DFT results

Formula  Symmetry  Method  Result
monoclinic ordered In0.25Al0.5Ga0.25As0.5Sb0.5  Pm  HSE06  formation energy -0.36 eV/atom
hexagonal Sr2CuAuSb2  P-6m2  r2SCAN+rVV10  bulk modulus 56 GPa
Y5InSn2  I4/mcm  r2SCAN  mean Bader charge (Y) 1.39 e; mean Bader charge (In) -2.52 e; mean Bader charge (Sn) -2.08 e
monoclinic Ba2Pd6CuGe  C2/m  r2SCAN  volume 21.4 Å³/atom